Computed values

C14H8Cu2N6O (space group C2/c, No. 15), neutral missing N atom, site 8f at 0.13 0.18 0.13, N-rich / r2SCAN+rVV10 / unrelaxed formation energy 5.09 eV / change of net moment 1 μB
Zn2NiBa (space group Cmcm, No. 63) / r2SCAN meta-GGA / resistivity at 300 K 30 μΩ cm
Al2GaP3 (space group Imm2, No. 44), -1% uniaxial strain along [100] / GFN1-xTB (tight binding) / energy relative to the unstrained cell 0.685 meV/atom / uniaxial stress, positive in tension -1.032 GPa
CoMgO3 (space group P-1, No. 2) / r2SCAN+U / elastic constant (C45) 0.5 GPa / elastic constant (C46) -1.8 GPa / elastic constant (C56) 4.7 GPa
Hf8Bi (space group I4/mmm) / r2SCAN meta-GGA / resistivity times mean free path along worst axis 20.2 ×10⁻¹⁶ Ω m²
Ru8GeSi7 (space group P4/mmm, No. 123), neutral missing Si atom (site 3 of 5), 32-atom cell / DFT (PBEsol) / density of states within about 0.4 eV of the Fermi level 0.297 states/eV per atom
bixbyite In2O3, Ge–F complex (Ge_In–F_i) / HSE06 hybrid DFT (remark: Ge_In–F_i can rearrange into a lower defect; F_i can rearrange into a lower defect) / binding energy (positive if they attract) (Ge_In(+1) + F_i(0) → Ge_In–F_i(+1)) 0.33 eV / binding energy (positive if they attract) (Ge_In(+1) + F_i(-1) → Ge_In–F_i(0)) 0.63 eV
β-Ge3N4 (space group P63/m), -3% biaxial strain in the (10-10) plane / HSE06 hybrid DFT / computed smallest direct gap 3.912 eV
Na2CsRbSeS (space group Imm2, No. 44) / DFT (PBEsol) / lowest optical phonon at the zone centre (negative if imaginary) 44.64 cm⁻¹ / mean electronic relative permittivity 3.982 / long-wavelength refractive index (mean over directions) 1.996
epsilon-NbN (space group P63/mmc, No. 194) / r2SCAN meta-GGA / computed band gap 0.0 eV [measured: NbN (phase not stated): band gap 0 eV (a metal, no gap)]
GaTi4SiC2 (space group P-6m2, No. 187) / HSE06 hybrid DFT (remark: doubtful: it includes the strain energy of another functional's geometry) / formation energy -0.9 eV per atom
AgPdSrBa (space group F-43m, No. 216), neutral missing Ag atom, 32-atom cell / r2SCAN meta-GGA / density of states within about 0.4 eV of the Fermi level 0.541 states/eV per atom
SnTiCa2Si2O10 (space group P-1, No. 2) / r2SCAN meta-GGA / computed least direct gap with spin-orbit coupling 3.70 eV
cubic CaTe(100) deposited on cubic SrO(100) / r2SCAN+rVV10 with HSE06 band edges / valence offset (film less substrate) 1.74 eV / conduction offset (film less substrate) -1.01 eV
GeSi2As3 (space group C2/m), Se on As's site, site 4i at 0.04 0 0.33, in the growth that favours it most / r2SCAN+rVV10 with HSE06 band edges / formation energy with Fermi level in mid gap 0.85 eV
wurtzite ZnSe (space group P63mc), +1% uniaxial strain along [1-100] / DFT (PBEsol) / energy relative to the unstrained cell 0.364 meV/atom / uniaxial stress, positive in tension 0.782 GPa
C16H18NPS2 (space group P-1, No. 2) / r2SCAN+rVV10 shifted to the HSE06 gap / refractive index at long wavelengths 1.82 / electronic permittivity 3.32 / refractive index at 589 nm 1.88 / birefringence at long wavelengths 0.186 / birefringence at 589 nm 0.218 / Abbe number 21
Al2BiY3O9 (space group P21/c, No. 14) / r2SCAN meta-GGA / density 5.36 g/cm³ / energy above competing phases 46 meV/atom / cohesive energy 6.39 eV/atom
glassy ZnO–SnO2 (75 mol% ZnO, 25 mol% SnO2) / r2SCAN with HSE06's shift (remark: a learned potential made the glass) / refractive index at 633 nm 2.077
PtPd2Mg (space group Fm-3m, No. 225) / r2SCAN meta-GGA / interband ε2 (3 eV) 12 / interband ε2 (5 eV) 6.5
Co21Ge2B6 (space group Fm-3m) / r2SCAN meta-GGA / mean linear thermal expansion at 300 K 12.3 ppm/K / mean linear thermal expansion from 300 to 1000 K 13.9 ppm/K / fully quasi harmonic thermal expansion at 300 K 13.2 ppm/K / electrons part of thermal expansion 0.3 ppm/K / mean Gruneisen parameter at 300 K 2.22 / thermal pressure at 300 K 8.3 MPa/K
AlGaF6 (space group R-3, No. 148), Mg substitutional on Al / r2SCAN with HSE06 band edges (remark: further charges may be stable) / zero phonon line (electron capture at charge 0) 5.85 eV / relaxation energy (electron capture at charge 0) 2.21 eV / mean phonon energy (electron capture at charge 0) 45 meV / lower bound on the Huang Rhys factor (electron capture at charge 0) 48.6 / classical barrier to nonradiative capture (electron capture at charge 0) 1.50 eV / emission peak if radiative (electron capture at charge 0) 3.64 eV
SnNb2O6 (space group R3) / r2SCAN meta-GGA / energy above hull 29 meV/atom / cohesive energy 6.24 eV/atom / density 5.31 g/cm³ / formation energy with spin-orbit coupling -2.555 eV/atom
HfCaGeO5 (space group C2/c, No. 15) / HSE06 hybrid DFT / electronic permittivity 3.35 / refractive index 1.83 / birefringence 0.051 / reflectance below the gap 0.086 / electronic polarisability 11.1 Å³ per formula unit
(110) ZrSc3N4 surface (space group Cmmm, No. 65), terminated by half a plane of Sc, with 2 N beneath / r2SCAN meta-GGA / outer atoms move out from slab middle (Sc) -0.22 Å
ZnGeSe2 (space group P3m1) / HSE06+SOC / undoped Seebeck coefficient (900 K) -312 μV/K
chalcopyrite BeSiAs2, missing Si atom, in the growth that favours it most / r2SCAN with HSE06 band edges (remark: further charges may be stable) / formation energy with Fermi level in mid gap 2.43 eV
NiPTe (space group Pmn21, No. 31) / r2SCAN meta-GGA / mean interband ε2 from 800 to 2500 nm 26
Ni2YP2 (space group I4/mmm, No. 139) / r2SCAN meta-GGA / unscreened plasma energy of free electrons 4.25 eV / least unscreened plasma energy over polarisations 4.04 eV / lowest plasmon 18.47 eV / sunlight absorbed by an opaque piece 48 % / daylight through a 10 nm film 32 % / width of hyperbolic range 0.00 eV
C32H30Si2 (space group P-1, No. 2) / r2SCAN+rVV10 shifted to the HSE06 gap / refractive index at 589 nm (at 55° from a) 1.56 / refractive index at 589 nm (at 37° from c) 1.79 / refractive index at 589 nm (at 38° from a) 2.62
Pt6W3Cr2V (space group C2/m, No. 12) / DFT (PBEsol) / mean distance from V to its 12 nearest neighbours 2.721 Å / mean distance from Cr to its 12 nearest neighbours 2.737 Å
C14H13N3O3S (space group P21, No. 4) / r2SCAN+rVV10 / formation energy -0.2 eV per atom